First-principles data

r2SCAN+rVV10 gives Ra4PbS5 [I4] a ⟨q_Bader⟩(Ra) of 1.50 e, a ⟨q_Bader⟩(Pb) of 0.98 e and a ⟨q_Bader⟩(S) of -1.39 e.
r²SCAN gives Y3PdGe2 [Pnma] a ⟨q_Bader⟩(Y) of 1.60 e, a ⟨q_Bader⟩(Pd) of -1.34 e and a ⟨q_Bader⟩(Ge) of -1.74 e.